Crystal & Space group & Theory & Result & measured \\
\hline
As1 Ba1 Pd1 & P6$_3$/mmc, No. 194 & r2SCAN+rVV10 & ΔE$_{hull}$ 0.0 meV atom⁻¹; atomization energy per atom 4.31 eV/atom; DOS at the Fermi level 0.61 per eV per atom; unrenormalized Sommerfeld coefficient γ$_0$ 4.35 mJ/(mol K²); mass per unit volume 6.85 g/cc & - \\
Ba1 Fe1 N4 Pu2 & Cmcm, No. 63 & DFT (r2SCAN) & ΔE$_{hull}$ 0.0 meV atom⁻¹; atomization energy per atom 5.18 eV/atom; DOS at the Fermi level 0.50 per eV per atom; unrenormalized Sommerfeld coefficient γ$_0$ 9.52 mJ/(mol K²); mass per unit volume 9.82 g/cc; formation energy with SOC -1.171 eV/atom & - \\
ZrCo & Pnma & DFT (r2SCAN) & ΔE$_{hull}$ 123 meV atom⁻¹; atomization energy per atom 5.40 eV/atom; DOS at the Fermi level 0.47 per eV per atom; unrenormalized Sommerfeld coefficient γ$_0$ 2.22 mJ/(mol K²); mass per unit volume 7.66 g/cc & ZrCo (Pm-3m): density 7.7 g/cm³ \\
Br6 Li1 Pd1 & C2/m, No. 12 & r2SCAN+rVV10 & ΔE$_{hull}$ 134 meV atom⁻¹; atomization energy per atom 2.36 eV/atom; DOS at the Fermi level 0.24 per eV per atom; unrenormalized Sommerfeld coefficient γ$_0$ 4.56 mJ/(mol K²); mass per unit volume 3.75 g/cc & - \\
Pd1 Pt2 Sn1 & P4/mmm, No. 123 & DFT (r2SCAN) & ΔE$_{hull}$ 0.0 meV atom⁻¹; atomization energy per atom 5.13 eV/atom; DOS at the Fermi level 0.20 per eV per atom; unrenormalized Sommerfeld coefficient γ$_0$ 1.84 mJ/(mol K²); mass per unit volume 15.79 g/cc; formation energy with SOC -0.417 eV/atom & - \\
Ag2 Bi1 Sb1 Te4 & I-4m2, No. 119 & r2SCAN+rVV10 & ΔE$_{hull}$ 57 meV atom⁻¹; atomization energy per atom 2.81 eV/atom; DOS at the Fermi level 0.22 per eV per atom; unrenormalized Sommerfeld coefficient γ$_0$ 4.16 mJ/(mol K²); mass per unit volume 7.70 g/cc; formation energy with SOC -0.080 eV/atom & - \\
Co1 Sb2 Zr6 & P-62m, No. 189 & DFT (r2SCAN) & ΔE$_{hull}$ 0.0 meV atom⁻¹; atomization energy per atom 5.49 eV/atom; DOS at the Fermi level 0.66 per eV per atom; unrenormalized Sommerfeld coefficient γ$_0$ 13.95 mJ/(mol K²); mass per unit volume 7.38 g/cc; formation energy with SOC -0.610 eV/atom & - \\
Co9 Nb1 Sc2 & R-3m, No. 166 & DFT (r2SCAN) & ΔE$_{hull}$ 72 meV atom⁻¹; atomization energy per atom 4.84 eV/atom; DOS at the Fermi level 1.07 per eV per atom; unrenormalized Sommerfeld coefficient γ$_0$ 30.4 mJ/(mol K²); mass per unit volume 7.63 g/cc & - \\
Nb1 Ta2 W8 & C2/m, No. 12 & DFT (r2SCAN) & ΔE$_{hull}$ 18 meV atom⁻¹; atomization energy per atom 7.90 eV/atom; DOS at the Fermi level 0.37 per eV per atom; unrenormalized Sommerfeld coefficient γ$_0$ 9.7 mJ/(mol K²); mass per unit volume 17.76 g/cc; formation energy with SOC -0.068 eV/atom & - \\
Ti5WAl2 & I4/mmm & DFT (r2SCAN) & ΔE$_{hull}$ 36 meV atom⁻¹; atomization energy per atom 5.08 eV/atom; DOS at the Fermi level 0.45 per eV per atom; unrenormalized Sommerfeld coefficient γ$_0$ 8.48 mJ/(mol K²); mass per unit volume 6.02 g/cc; formation energy with SOC -0.253 eV/atom & - \\
Chevrel phase CeMo$_6$S$_8$ & - & DFT (r2SCAN) & ΔE$_{hull}$ 0.0 meV atom⁻¹; atomization energy per atom 5.19 eV/atom; DOS at the Fermi level 0.41 per eV per atom; unrenormalized Sommerfeld coefficient γ$_0$ 14.5 mJ/(mol K²); mass per unit volume 5.79 g/cc & - \\
Cu1 Nb1 Pd6 & P4/mmm, No. 123 & DFT (r2SCAN) & ΔE$_{hull}$ 0.0 meV atom⁻¹; atomization energy per atom 4.67 eV/atom; DOS at the Fermi level 0.68 per eV per atom; unrenormalized Sommerfeld coefficient γ$_0$ 12.80 mJ/(mol K²); mass per unit volume 11.19 g/cc & - \\
Cr1 Ir1 O6 Tl1 & P312, No. 149 & DFT (r2SCAN) & ΔE$_{hull}$ 104 meV atom⁻¹; atomization energy per atom 4.53 eV/atom; DOS at the Fermi level 0.26 per eV per atom; unrenormalized Sommerfeld coefficient γ$_0$ 5.58 mJ/(mol K²); mass per unit volume 8.50 g/cc; formation energy with SOC -1.219 eV/atom & - \\
Ag1 Au3 Zn8 & Fmmm, No. 69 & DFT (r2SCAN) & ΔE$_{hull}$ 52 meV atom⁻¹; atomization energy per atom 2.20 eV/atom; DOS at the Fermi level 0.31 per eV per atom; unrenormalized Sommerfeld coefficient γ$_0$ 8.8 mJ/(mol K²); mass per unit volume 10.19 g/cc; formation energy with SOC -0.131 eV/atom & - \\
As2 C2 Ta3 Ti1 & P3m1, No. 156 & DFT (r2SCAN) & ΔE$_{hull}$ 9 meV atom⁻¹; atomization energy per atom 6.98 eV/atom; DOS at the Fermi level 0.25 per eV per atom; unrenormalized Sommerfeld coefficient γ$_0$ 4.64 mJ/(mol K²); mass per unit volume 11.39 g/cc; formation energy with SOC -0.788 eV/atom & - \\
F7 K3 La1 & Cm, No. 8 & DFT (r2SCAN) & ΔE$_{hull}$ 89 meV atom⁻¹; atomization energy per atom 4.35 eV/atom; DOS at the Fermi level 0.15 per eV per atom; unrenormalized Sommerfeld coefficient γ$_0$ 3.8 mJ/(mol K²); mass per unit volume 3.08 g/cc & - \\
CoNi5Al6 & Cmmm & DFT (r2SCAN) & ΔE$_{hull}$ 4 meV atom⁻¹; atomization energy per atom 4.78 eV/atom; DOS at the Fermi level 0.36 per eV per atom; unrenormalized Sommerfeld coefficient γ$_0$ 10.1 mJ/(mol K²); mass per unit volume 6.06 g/cc & - \\
Sc5Se4 & I4/m & DFT (r2SCAN) & ΔE$_{hull}$ 121 meV atom⁻¹; atomization energy per atom 4.87 eV/atom; DOS at the Fermi level 0.67 per eV per atom; unrenormalized Sommerfeld coefficient γ$_0$ 14.22 mJ/(mol K²); mass per unit volume 4.29 g/cc & - \\
Co1 La1 Y2 & Cmcm, No. 63 & DFT (r2SCAN) & ΔE$_{hull}$ 61 meV atom⁻¹; atomization energy per atom 4.22 eV/atom; DOS at the Fermi level 1.02 per eV per atom; unrenormalized Sommerfeld coefficient γ$_0$ 9.56 mJ/(mol K²); mass per unit volume 5.62 g/cc & - \\
Cr3 Ir4 Ni1 & I4/mmm, No. 139 & DFT (r2SCAN) & ΔE$_{hull}$ 26 meV atom⁻¹; atomization energy per atom 5.64 eV/atom; DOS at the Fermi level 1.00 per eV per atom; unrenormalized Sommerfeld coefficient γ$_0$ 18.88 mJ/(mol K²); mass per unit volume 15.41 g/cc; formation energy with SOC -0.198 eV/atom & - \\
La4RhPS2 & P2/m & r2SCAN+rVV10 & ΔE$_{hull}$ 98 meV atom⁻¹; atomization energy per atom 5.87 eV/atom; DOS at the Fermi level 0.76 per eV per atom; unrenormalized Sommerfeld coefficient γ$_0$ 14.40 mJ/(mol K²); mass per unit volume 5.94 g/cc & - \\
Ga2 Mg1 Pt4 Zn1 & R-3m, No. 166 & DFT (r2SCAN) & ΔE$_{hull}$ 86 meV atom⁻¹; atomization energy per atom 4.61 eV/atom; DOS at the Fermi level 0.41 per eV per atom; unrenormalized Sommerfeld coefficient γ$_0$ 7.68 mJ/(mol K²); mass per unit volume 14.21 g/cc; formation energy with SOC -0.622 eV/atom & - \\
Ba1 Ga1 N1 & Cmcm, No. 63 & DFT (r2SCAN) & ΔE$_{hull}$ 42 meV atom⁻¹; atomization energy per atom 3.86 eV/atom; DOS at the Fermi level 0.23 per eV per atom; unrenormalized Sommerfeld coefficient γ$_0$ 1.62 mJ/(mol K²); mass per unit volume 5.39 g/cc & - \\
Pd5 Pt2 Ta1 & Pbam, No. 55 & DFT (r2SCAN) & ΔE$_{hull}$ 5 meV atom⁻¹; atomization energy per atom 5.38 eV/atom; DOS at the Fermi level 0.65 per eV per atom; unrenormalized Sommerfeld coefficient γ$_0$ 12.32 mJ/(mol K²); mass per unit volume 15.08 g/cc; formation energy with SOC -0.394 eV/atom & - \\